Simulation summary

1. Zn₃BeS₄ (space group R3m), Cl interstitial: r2SCAN, against HSE06's band edges defect's donor level, below the conduction-band bottom 2.51 eV, defect's acceptor level, above the valence-band top 1.41 eV, defect's deepest level, from the nearer band edge 1.41 eV
2. Ti₂InC (space group R-3m): r²SCAN reflectance (450 nm) 50 %, reflectance (550 nm) 52 %, reflectance (633 nm) 52 %, reflectance (650 nm) 53 %